Calculations on boron diffusing interstitially in InP (indium(III) phosphide) (q = +3) with CCSD(T) embedded in RPA+ (remark: The lowest form's or the saddle's largest moves, in the smaller cell and then in HSE06, add up to over 0.8 Å, so HSE06's value is less sure) yield a migration barrier in all three dimensions of 1.19 eV.

With r2SCAN, we obtain for La6Al2SiS14 in P3, no. 143 (remark: without LO-TO splitting) a highest-frequency Γ mode without LO–TO splitting of 543 1/cm.

With r2SCAN, we obtain for Y6CoAs2 in Imm2, no. 44 a ρλ along the worst axis of 85.3 ×10⁻¹⁶ Ω m² and a degree of transport spin polarisation of 32 %.

With r2SCAN+rVV10 with HSE06 band edges, we obtain for the point defect V_S in Ba4SeS3 in Cmmm, no. 65 (site 4e at 0.25 0.25 0) (remark: further charges may be stable) an unpaired-spin count for q = +2 of 0.00, an unpaired-spin count for q = +1 of 1 and an unpaired-spin count for q = 0 of 0.00.

Calculations on NbMnNi14 in P4/mmm, no. 123 with r2SCAN yield a ρλ along the worst axis of 17.6 ×10⁻¹⁶ Ω m² and a degree of transport spin polarisation of 47 %.

With r2SCAN, from the Fermi surface, we obtain for CeFeCo in Imma, no. 74 an average unscreened plasma frequency of 2.93 eV.

With r2SCAN+rVV10 with HSE06 band edges, we obtain for the point defect V_N in ZrNBr (zirconium nitride bromide) in R-3m, no. 166 (in the growth that favours it most) (remark: further charges may be stable) a formation energy with the Fermi level at midgap of -0.41 eV.

Calculations on Pd7ZnBi2As2 in C2/m, no. 12 with r2SCAN yield an average Bader charge of Pd of -0.24 e, an average Bader charge of Zn of 0.54 e, an average Bader charge of Bi of 0.49 e and an average Bader charge of As of 0.09 e.